According to r²SCAN, NiRh3Pt12 (P4/mmm, no. 123) has a nearest-neighbour Ni–Pt distance of 2.72 Å, a smallest platinum–platinum separation d_min of 2.72 Å and a nearest-neighbour Rh–Pt distance of 2.75 Å.